{"compound": "BeNiSi", "space_group": "P-62m", "method": "DFT-r2SCAN", "unit cell volume [Å³]": 92.52, "number of atoms in the cell": 9}
{"compound": "AsGa3Sb2", "space_group": "P3m1", "method": "PET-OMAD-S (machine-learned potential)", "unit cell volume (Z = 1) [Å³]": 159.4, "volume per atom [Å³]": 26.56}
{"compound": "Ag2Cu3NiSn6", "space_group": "P3m1", "method": "PET-OMat-S (machine-learned potential)", "unit cell volume (Z = 1) [Å³]": 246.4, "volume per atom [Å³]": 20.53}
{"compound": "Au5GeMg", "space_group": "P4/mmm", "method": "DFT-r2SCAN", "unit cell volume [Å³]": 128.0, "number of formula units Z": 1}